First-principles data

LiCrGeO4 in #62
functional: PBE+U
remark: other calculations of this phase find no net moment
net moment: 3.00 μB per formula unit

MoRu3 in P63/mmc
functional: DFT-r2SCAN
net moment: 0.00 μB per formula unit

α-molybdenum disilicide
functional: DFT-PBE
net moment: 0.00 μB per formula unit

Rb3ErV2O8 in #164
functional: mBEEF
remark: not the ground state
net moment: 3.00 μB per formula unit

Cs2RuBr6 in #139
functional: r2SCAN+rVV10
net moment: 0.00 μB per formula unit

TaReS3Se in P3m1
functional: PBE+D3(BJ)
net moment: 0.24 μB per formula unit

AuSbO2 in Ama2
functional: r2SCAN+rVV10
net moment: 0.00 μB per formula unit

Sr2ZnMoO6 in #14
functional: r2SCAN+U
net moment: 0.00 μB per formula unit

Ta3Mn7FeAl in #156
functional: SOGGA
remark: other calculations of this phase find no net moment
net moment: 1.39 μB per formula unit

AuVO2 in #166
functional: DFT-HSE06
remark: another spin order may be lower
net moment: 1.03 μB per formula unit

HfZrMn3Ge4 in Fmm2
functional: BEEF-vdW
remark: another spin order may be lower
net moment: 5.05 μB per formula unit

MoReSe3Te in #156
functional: rev-vdW-DF2
net moment: 0.00 μB per formula unit

NbS2Cl2 in #12
functional: HSE06+D3
net moment: 0.00 μB per formula unit

NbMn2Al in Fm-3m
functional: DFT-PBE
net moment: 2.00 μB per formula unit

FeAs2O6 in #12
functional: r2SCAN+U
net moment: 0.00 μB per formula unit

CuTi2N3 in R-3m
functional: DFT-r2SCAN
net moment: 0.00 μB per formula unit